Q: What does HSE06 give for YGeSbTe₄ (space group Cm)?
A: The calculated band gap is 0.91 eV.

Task: estimate the r2SCAN+rVV10 result for C₁₆H₁₀BrFO (space group P1̄).
Answer: electron effective mass along a direction 28° from [101] 11 mₑ, electron effective mass along a direction 8° from [11̄1̄] 24 mₑ and electron effective mass along a direction 17° from [110] 31 mₑ

Q: What does r²SCAN give for the La-Co-Al compound La₂Co₉Al (space group Cmmm)?
A: The La atomic magnetic moment μ(La) is -0.20 μ_B and the Al atomic magnetic moment μ(Al) is -0.05 μ_B.

Q: What does PET-OMat-S (machine-learned potential) give for tantalum ruthenium arsenide (TaRuAs) (space group F4̄3m)?
A: The formation enthalpy is -0.36 eV per atom.

Task: estimate the PBEsol result for manganese gallium silicide (MnGaSi) (space group Pnma).
Answer: calculated band gap 0.24 eV

Q: What does r²SCAN give for AcVO4 (space group I41/amd)?
A: The volume per atom is 16.3 Å³ per atom.

Task: estimate the r²SCAN result for a neutral vacancy on the Ca sublattice (V_Ca) in K2NiF4-type dicalcium germanate (Ca-rich chemical potentials) (remark: Another defect let the crystal relax to a form that is 4 meV per atom lower, so the crystal is unstable at 0 K).
Answer: formation energy before relaxation 10.37 eV

Q: What does HSE06 give for calcium rhodium fluoride (CaRhF₆) (space group R3̄)?
A: The magnitude of the largest Rh magnetic moment within atomic spheres is 0.63 μ_B.

Task: estimate the r2SCAN with HSE06 band edges result for Br on the Te site (Br_Te) in IrSbTe (space group P2₁3) (remark: further charges may be stable).
Answer: E(1+/0) - E_VBM 1.23 eV and E_CBM - E(1+/0) 0.03 eV

In the lab, Cu2CdSnSe4 (tetragonal, I-42m) shows a density of 5.77 g/cm³ (calculated from lattice parameters, X-ray).
Q: What does r²SCAN give for Cu₂CdSnSe₄ (copper cadmium tin selenide) (space group Pmm2)?
A: The density ρ is 5.660 g/cc and the mean NN distance is 2.453 Å.

Task: estimate the r2SCAN+rVV10 result for potassium silver gold chloride (K₃AgAu₂Cl₉) (space group P3̄m1).
Answer: density of states at the Fermi level 0.15 per eV per atom

Task: estimate the r2SCAN with spin–orbit coupling result for electrons in the conduction band of calcium gallium oxide (CaGa₄O₇) (space group C2/c).
Answer: Seebeck coefficient (1e+18 cm⁻³ doping, 600 K) -457 μV K⁻¹, Seebeck coefficient (1e+19 cm⁻³ doping, 600 K) -263 μV K⁻¹ and Seebeck coefficient (1e+20 cm⁻³ doping, 600 K) -99 μV K⁻¹

Task: estimate the r2SCAN+U result for CuFe₂(PO₄)₃ (space group C2/c).
Answer: volume per atom 12.0 Å³ per atom

Task: estimate the r²SCAN result for Na₂PdSiP₂ (space group Ibam).
Answer: Pd 4d PDOS per atom integrated over occupied states 9.4, band center ε_4d − E_VBM of occupied Pd states -2.78 eV, Si 3p PDOS per atom integrated over occupied states 2.5, P 3p PDOS per atom integrated over occupied states 4.1 and band center ε_3p − E_VBM of occupied P states -3.44 eV

Task: estimate the r2SCAN+rVV10 result for lanthanum yttrium selenide (La₃YSe₆) (space group R3̄).
Answer: valence-band hole effective mass within the ab plane 1.2 mₑ and c-axis hole effective mass 3.3 mₑ

Task: estimate the r²SCAN result for the Sr-Ca-Au compound Sr₃Ca₄Au₄ (space group Immm).
Answer: Fermi-level density of states g(E_F) in the presence of SOC 0.73 per eV per atom

Q: What does r2SCAN with spin–orbit coupling give for p-type transport in barium strontium arsenide (BaSr₂As₂) (space group P3̄m1)?
A: The Seebeck coefficient (1e+18 cm⁻³ doping, 300 K) is 735 μV K⁻¹, the Seebeck coefficient (1e+19 cm⁻³ doping, 300 K) is 536 μV K⁻¹, the Seebeck coefficient (1e+20 cm⁻³ doping, 300 K) is 339 μV K⁻¹ and the Seebeck coefficient (1e+21 cm⁻³ doping, 300 K) is 146 μV K⁻¹.

Q: What does strained cells' stresses (r2SCAN) give for zinc-blende ZnO?
A: The longitudinal modulus used as AMSET input is 205 GPa.

Q: What does r2SCAN and HSE06 give for strontium europium rhodium oxide (Sr₃EuRhO₆) (space group R3̄c)?
A: The highest polar LO phonon frequency is 593 cm^-1.

Q: What does r2SCAN with spin–orbit coupling give for electrons in the conduction band of Ca₂Bi₂O₂S₃ (space group C2/m)?
A: The Seebeck coefficient (1e+18 cm⁻³ doping, 900 K) is -703 μV K⁻¹, the Seebeck coefficient (1e+19 cm⁻³ doping, 900 K) is -505 μV K⁻¹, the Seebeck coefficient (1e+20 cm⁻³ doping, 900 K) is -306 μV K⁻¹ and the Seebeck coefficient (1e+21 cm⁻³ doping, 900 K) is -110 μV K⁻¹.

Task: estimate the r²SCAN result for mercury zinc selenide (Hg₂ZnSe₃) (space group P3m1).
Answer: lowest q = 0 optical phonon frequency ν_opt (minus sign if imaginary) 18.79 cm^-1

Task: estimate the r²SCAN result for a (100)-oriented surface of Ti-Nb-Pt compound Ti₅NbPt₂ (space group P4̄m2) (outermost layer Ti, subsurface Ti₂Pt).
Answer: work function φ 3.39 eV

Q: What does r²SCAN give for rhodium iridium germanide (RhIr₃Ge₄) (space group Pm)?
A: The formation enthalpy is -0.40 eV per atom.

Q: What does r²SCAN give for the Ti-Sn compound Ti₃Sn (space group Pmmn) (fixed Ti₃Al cell)?
A: The DOS within ~0.2 eV of E_F is 0.951 states/eV per atom.

Task: estimate the r2SCAN+rVV10 result for ordered Ga₀.₅Al₀.₅Cl₂ (space group Pnna).
Answer: average phonon frequency of the Ga atoms 57 cm^-1, average phonon frequency of the Al atoms 360 cm^-1 and average phonon frequency of the Cl atoms 160 cm^-1

Task: estimate the HSE06 result for Mg₆Te₅Se (space group C2/m).
Answer: mean Se–neighbor distance (6 nearest neighbors) 2.809 Å and mean Te–neighbor distance (6 nearest neighbors) 2.955 Å

Q: What does r2SCAN+rVV10 give for AgAlCl₄ (silver tetrachloroaluminate) (space group I4̄)?
A: The elastic tensor component C11 is 17.2 GPa, the elastic tensor component C12 is 9.1 GPa, the elastic tensor component C13 is 12.5 GPa, the elastic tensor component C33 is 18.4 GPa, the elastic tensor component C44 is 4.8 GPa and the elastic tensor component C66 is 3.1 GPa.

Q: What does r2SCAN+rVV10 with HSE06 band edges give for Cl on the O site (Cl_O) in β-thallium(I) tellurite (4e site at (0.11, 0.7, 0.34), most favorable growth conditions for the defect) (remark: further charges may be stable)?
A: The E_f(q = +1, E_F = E_VBM) is -0.43 eV and the E_f(q = -1, E_F = E_VBM) is 4.39 eV.

Q: What does r2SCAN with HSE06 band edges give for La on the Sr site (La_Sr) in SrC₂O₂N₂ (strontium cyanate) (space group R3c) (Δμ from equilibrium with the host's decomposition products) (remark: further charges may be stable)?
A: The E_f(q = +1, E_F = E_VBM) is -2.37 eV.

Q: What does r²SCAN give for yttrium tantalum boride (Y₃TaB₇) (space group Cmcm)?
A: The elastic tensor component C11 is 346 GPa, the elastic tensor component C12 is 85.2 GPa, the elastic tensor component C13 is 77.8 GPa, the elastic tensor component C22 is 304 GPa, the elastic tensor component C23 is 90.5 GPa and the elastic tensor component C33 is 365 GPa.

Task: estimate the SCAN+rVV10 result for scandium cobalt aluminum germanide (Sc₃CoAl₃Ge₂) (space group P6̄2m) (+0.5% (101̄0) biaxial strain).
Answer: calculated band gap 0.00 eV

Q: What does r2SCAN+rVV10 give for AgTeCl₆ (space group C2/m)?
A: The Fermi-level density of states g(E_F) in the presence of SOC is 0.36 per eV per atom.